DFT results

## monoclinic HfZrSi₂ (space group P2₁/m, monoclinic)
optB86b-vdW results
volume of the unit cell (8 atoms): 138.2 Å³

## orthorhombic BaCaY₂O₅ (space group Cmcm, orthorhombic)
DFT (PBE) results
unit cell volume (36 atoms): 566.6 Å³

## tetragonal LaTiRh₂Zn (space group I-4m2, tetragonal)
OFR2 results
volume of the unit cell: 185.7 Å³
number of atoms in the cell: 10
volume per atom: 18.57 Å³

## SnSi3 (space group P3m1)
PET-OMAD-S (machine-learned potential) results
unit cell volume: 93.00 Å³
number of atoms in the cell: 4
volume per atom: 23.25 Å³

## BaSn2Te3 (space group C2/c)
DFT (PBEsol) results
unit cell volume (Z = 4): 904.1 Å³
volume per atom: 37.67 Å³

## orthorhombic NaMoO₂(AsO₄) (space group Pna2₁, orthorhombic)
r2SCAN meta-GGA results
unit-cell volume (Z = 4): 448.9 Å³

## orthorhombic Cs₂NaLuBi₂ (space group Ibam, orthorhombic)
r2SCAN+rVV10 results
cell volume V: 1004 Å³
number of atoms in the cell: 24

## cubic GaAl₃Sb₄ (space group P-43m, cubic)
DFT (PBEsol) results
unit cell volume (8 atoms): 231.6 Å³
volume per atom: 28.95 Å³

## tetragonal SrAu₅In (space group I-4m2, tetragonal)
r2SCAN+rVV10 results
cell volume V (14 atoms): 285.0 Å³

## monoclinic ZrPt₂Se₅Te (space group Cm, monoclinic)
SCAN+rVV10 results
unit-cell volume: 436.0 Å³
number of formula units Z: 2
volume per atom: 24.22 Å³

## MoS2-type rhenium dinitride
r2SCAN meta-GGA results
conventional cell volume (Z = 2): 69.66 Å³

## orthorhombic NiSbAs (space group Pmn2₁, orthorhombic)
r2SCAN meta-GGA results
cell volume V (Z = 2): 111.6 Å³
volume per atom: 18.60 Å³

## orthorhombic Sr₃Sn₅ (space group Cmcm, orthorhombic)
r2SCAN meta-GGA results
unit-cell volume: 1017 Å³
number of atoms in the cell: 32

## Ag6Ga2Al (space group P-1)
r2SCAN meta-GGA results
unit cell volume: 151.0 Å³
number of formula units Z: 1

## rhombohedral InSbS₃ (space group R-3m, rhombohedral)
r2SCAN+rVV10 results
cell volume V (hexagonal axes, Z = 6): 701.1 Å³

## monoclinic Mg₂Cd₂Hg₂TeS₅ (space group C2, monoclinic)
DFT (PBEsol) results
unit cell volume (Z = 2): 615.1 Å³

## alpha-tungsten
DFT-LDA results
unit cell volume: 30.71 Å³
number of atoms in the cell: 2
volume per atom: 15.36 Å³

## orthorhombic Ta₁₁ReGe₂₄ (space group C222, orthorhombic)
r2SCAN meta-GGA results
unit cell volume (72 atoms): 1146 Å³

## rhombohedral Sn₂Ge₅Si (space group R3m, rhombohedral)
SCAN results
cell volume (hexagonal axes, 24 atoms): 610.5 Å³

## orthorhombic Ti₄Pt₃Cu (space group Pmmm, orthorhombic)
DFT (PBEsol) results
conventional cell volume (8 atoms): 117.2 Å³
volume per atom: 14.65 Å³

## orthorhombic HfSi₂C₃ (space group Imm2, orthorhombic)
DFT (PBEsol) results
unit cell volume: 144.2 Å³
number of atoms in the cell: 12
volume per atom: 12.02 Å³

## ZrTi2Ni3As (space group Pmm2)
r2SCAN meta-GGA results
unit cell volume: 199.1 Å³
number of formula units Z: 2

## wurtzite AlAs (space group P63mc)
rev-vdW-DF2 results
conventional cell volume (4 atoms): 93.91 Å³

## perovskite samarium scandate
PBE+D3 results
cell volume V (20 atoms): 253.4 Å³
volume per atom: 12.67 Å³